Calculated properties

We ran r2SCAN+rVV10 on indium aluminum arsenide (In2AlAs3) (space group I-4m2) (600 K) and found that its intragranular κ_lat along the a axis (grain size 100 nm) is 4.3 W/m-K, its b-axis lattice thermal conductivity of a single 100 nm grain is 4.3 W/m-K and its phonon thermal conductivity in the c direction inside one 100 nm grain is 2.4 W/m-K.
When SrFe3(P2O7)2 (space group P21/c) (600 K) is calculated with r2SCAN+U, the intragranular κ_lat along the a axis (grain size 100 nm) is 1.7 W/m-K, the b-axis lattice thermal conductivity of a single 100 nm grain is 1.5 W/m-K and the phonon thermal conductivity in the c direction inside one 100 nm grain is 1.7 W/m-K.
When Ca3Mg2Fe(CO3)6 (space group P-1) (300 K) is calculated with r2SCAN+U, the intragranular κ_lat along the a axis (grain size 100 nm) is 3.8 W/m-K, the b-axis lattice thermal conductivity of a single 100 nm grain is 3.4 W/m-K and the phonon thermal conductivity in the c direction inside one 100 nm grain is 3.5 W/m-K.
When titanium platinum aluminum antimonide (Ti2Pt2AlSb) (space group I-42d) (600 K) is calculated with DFT (r2SCAN), the intragranular κ_lat along the a axis (grain size 100 nm) is 4.2 W/m-K, the b-axis lattice thermal conductivity of a single 100 nm grain is 4.2 W/m-K and the phonon thermal conductivity in the c direction inside one 100 nm grain is 3.9 W/m-K.